- Hf2NiPdCu2In2 (P-4m2): r2SCAN zz component of the Hf electric-field-gradient tensor in its principal axis system -1.51 ×10²¹ V/m², Hf-site field-gradient asymmetry parameter 0.22, Hf quadrupolar coupling constant C$_Q$ (absolute value) 123 MHz, highest zero-field quadrupole resonance frequency of the Hf nuclei 26.2 MHz, zz component of the Ni electric-field-gradient tensor in its principal axis system 0.09 ×10²¹ V/m², Ni-site field-gradient asymmetry parameter 0.00
- Ca1 Co2 Ge2 (I4/mmm, No. 139): PBEsol+DMFT max. long-lived d moment (PM state) 0.107 μ_B, largest instantaneous d-shell moment m$_{inst}$ 1.387 μ_B, mass enhancement factor 1.280
- green phase BaHo$_2$CuO$_5$: HSEsol E$_f$ -2.96 eV per atom
- As4 K7 Ta1 (Pmn2$_1$, No. 31): r2SCAN+rVV10 mean Bader atomic volume of potassium 23.6 Å³, mean Bader atomic volume of tantalum 18.5 Å³, mean Bader atomic volume of arsenic 48.9 Å³